First-principles data

TiScB4 (Immm) by GGA-PBEsol -> volume of the conventional unit cell (Z = 2) 108.6 Å³, volume per atom 9.053 Å³
Hg4SeS3 (P-43m) by Stillinger-Weber (force field) -> volume of the conventional unit cell 206.7 Å³, number of atoms in the cell 8
Ca4WSnO8 (P4/mmm) by MACE-MPA-0 (machine-learned potential) -> volume of the conventional unit cell 196.4 Å³, number of formula units Z 1, volume per atom 14.03 Å³
InTiSi (Cmcm) by LDA -> volume of the conventional unit cell 201.0 Å³, number of atoms in the cell 12, volume per atom 16.75 Å³